DFT results

[DFT (r2SCAN)] Y2S3 (R-3c): total magnetic moment = 0.00 μB per formula unit
[BEEF-vdW] MgHf₂Ni₉ (P4/mmm): total magnetic moment = 0.88 μB per formula unit
[DFT (r2SCAN)] Sb₂SeS₂ (P3m1): total magnetic moment = 0.00 μB per formula unit
[r2SCAN+rVV10] Zn₃O₂Te (Cmc2₁): total magnetic moment = 0.00 μB per formula unit